r2SCAN meta-GGA run on tantalum orthoborate [I41/a] finished: formation energy = -2.7 eV/atom
r2SCAN meta-GGA run on CaCo2Ga [P63/mmc] finished: formation energy = -0.2 eV/atom
SevenNet-0 (machine-learned potential) run on silver bismuth sulphide [R-3m] finished: formation energy = -0.2 eV/atom; vs lab value: AgBiS2 (phase not stated): formation enthalpy = -118.6 kJ/mol (298 K, EMF)
rVV10 run on RuOF [P3m1] finished: formation energy = -1.1 eV/atom